Calculated properties

According to PBEsol + SOC, IrCaSi₃ (I4mm) has an electrical resistivity along the a axis at 300 K of 35 μΩ-cm and a resistivity ρc at T = 300 K of 27 μΩ-cm.